Computed values

Formula & Space group & Case & Functional & Remark & Result \\
\hline
AgIn2Po3I & Cm & - & r²SCAN+rVV10 & - & EFG tensor eigenvalue Vzz for Ag -4.38 ×10²¹ V/m²; ηQ(Ag) 0.06; EFG tensor eigenvalue Vzz for I 45.2 ×10²¹ V/m²; ηQ(I) 0.64; magnitude of e²qQ/h at the I site 751 MHz; position of the highest-frequency peak in the iodine NQR spectrum 211 MHz \\
AgIn4AlSe8 & P-42m, no. 111 & - & HSE & - & theoretical VBM–CBM gap 1.4 eV \\
Hf2FeAl3 & P63/mmc, no. 194 & - & r²SCAN with spin-orbit coupling, self-consistent & - & magnetic anisotropy constant K (r²SCAN, self-consistent) -3.99 MJ/m³; self-consistent r2SCAN magnetic anisotropy energy per magnetic atom -2.446 meV \\
Hf3Si2 & P4/mbm, no. 127 & biaxially strained by +0.5% in the (001) plane & MS-PBEl & - & mean density of states in a window of roughly ±0.2 eV centred on EF 0.701 states/eV per atom; energy relative to the unstrained structure 0.721 meV/atom; mean biaxial stress (tension positive) 1.130 GPa \\
Y8HfN8F2 & C2/m, no. 12 & - & r²SCAN+rVV10 & - & elongation of the equilibrium morphology 1; equilibrium crystal shape (ECS) flatness 4.93; relative area of the most exposed facet family in the Wulff construction 67 %; mean specific surface energy of the Wulff polyhedron 0.65 J/m²; formation energy of a 5 nm nanoparticle -2.236 eV/atom; degree of sphericity of the equilibrium crystal habit 0.58 \\
Ba4O3F2 & C2/m & - & r²SCAN & - & EFG tensor eigenvalue Vzz for F -0.40 ×10²¹ V/m²; ηQ(F) 0.83 \\
NbMoNi3Al3 & Pmm2, no. 25 & - & GGA-PBEsol & - & mean density of states in a window of roughly ±0.2 eV centred on EF 0.851 states/eV per atom \\
Ti2PdAu2 & Cmcm, no. 63 & - & r²SCAN & - & Bader partial charge averaged over Ti sites 1.39 e; Bader partial charge averaged over Pd sites -1.17 e; Bader partial charge averaged over Au sites -0.81 e \\
Sr2Ti2As2OF2 & I4/mmm, no. 139 & - & GGA-PBEsol & - & mean density of states in a window of roughly ±0.4 eV centred on EF 0.374 states/eV per atom \\
RbV3O8 & P21/m & (011) surface & r²SCAN & - & surface formation energy 0.3 J/m² \\
FeI2 & P-3m1, no. 164 & - & r²SCAN+D4 & in its own antiferromagnetic order & net spin moment 0.0 Bohr magnetons per atom \\
Cd5TeSe4 & P3m1 & Te vacancy, site 1a at 0 0 0.92, in the growth that favours it most & r²SCAN+rVV10 with HSE06 band edges & further charges may be stable & defect formation energy with EF halfway between the VBM and CBM 0.93 eV \\
CrH2Cl6 & C2/c & - & r²SCAN+U+rVV10 shifted to the HSE06 gap & - & refractive index n (λ → ∞) 2.14; optical permittivity ε_opt 4.57; n(589 nm) 1.73; long-wavelength birefringence 0.297; optical anisotropy Δn (589 nm) 1.371; direct absorption edge (α = 1 μm⁻¹) 1.20 eV \\
Ga3VO7 & R3m, no. 160 & - & PBEsol+U & doubtful & electron band mass 1.17 m_e \\
AmAtF & P4/nmm, no. 129 & - & r²SCAN+rVV10 & - & Am–F nearest-neighbor distance 2.53 Å; Am–At nearest-neighbor distance 3.43 Å \\
Hf2ZrRh & P4/mmm, no. 123 & - & HSEsol+SOC & - & theoretical VBM–CBM gap 0.0 eV \\
La2Mn3IrSi4 & P-4m2, no. 115 & - & r²SCAN+DMFT at 600 K with a fixed double counting, paramagnetic & - & energy gap from paramagnetic DMFT 0.0 eV; max. local √⟨m_z²⟩ (DMFT) 3.18 μ_B; largest PM-state long-lived site magnetic moment along one axis calculated with DMFT 2.80 μ_B \\
SrPd(SeO3)2 & C2/c, no. 15 & for T = 600 K & r²SCAN & - & lattice thermal conductivity κL 1.4 W m⁻¹ K⁻¹; isotopically pure κph 1.4 W m⁻¹ K⁻¹; lattice thermal conductivity including grain-boundary scattering (100 nm grains) 1.3 W m⁻¹ K⁻¹; lattice thermal diffusivity 0.57 mm²/s; heat capacity at constant volume (Cv) 2.41 MJ/(m³ K); heat-capacity-weighted mean anharmonic linewidth relative to frequency (%) 5.7 \\
La6MgZn2 & Immm, no. 71 & - & r²SCAN & - & volume 32 Å³/atom \\
Mn2CoB2 & Cmmm, no. 65 & - & r²SCAN & - & distance between nearest boron atoms 1.76 Å; Co–B nearest-neighbor distance 2.16 Å; Mn–B nearest-neighbor distance 2.20 Å \\
Cs2CuPuI6 & C2/m, no. 12 & - & r²SCAN+rVV10 & - & electron band mass 18.00 m_e \\
Y5TeS4 & C2/m & - & r²SCAN & - & T_vis of a 10 nm film 69 %; hyperbolic bandwidth 0.00 eV; mean interband ε″ (800–2500 nm) 25 \\
P63mc CdSe(10-10) on Fm-3m LaP(100) & - & - & r²SCAN+rVV10 with HSE06 band edges & - & valence band offset (film relative to the substrate) -0.97 eV; conduction band offset (film relative to the substrate) 0.41 eV \\
CoNiCu3Al5 & P4mm, no. 99 & Zn atom occupying an Al lattice site (ZnAl) (site 5 of 5), 1-in-20 replacement & GGA-PBEsol & - & mean density of states in a window of roughly ±0.4 eV centred on EF 0.279 states/eV per atom; spin polarization near the Fermi level -4.89 %; total magnetic moment per cell 1.899 μ_B; maximum local spin moment 0.532 μ_B \\